Simulation summary

HSE06@PBE run on RbAlF4 (P4/mbm) finished: calculated energy band gap = 9.47 eV
r²SCAN run on Ti5Se4 (I4/m) finished: calculated energy band gap = 0.00 eV